Calculated properties

When La4Cu8Ge2SbP5 (No. 42) is calculated with r²SCAN, the unit cell volume is 1415 Å³ and the number of formula units Z is 4.

We ran r²SCAN on ScNiZn4 (No. 12) and found that its cell volume V (24 atoms) is 361.4 Å³ and its volume per atom is 15.06 Å³.